Compound; Symmetry; Method; Theoretical widest gap in the density of states around E_F [eV]; Theoretical HOMO-LUMO gap [eV]
In5GaTeSe5; P3m1, trigonal; evGW0@r²SCAN; 1.257; 1.257